DFT results

orthorhombic CrInMnO4 [Imma]; r²SCAN with spin–orbit coupling; Cr orbital moment for magnetization along the a axis -0.025 μB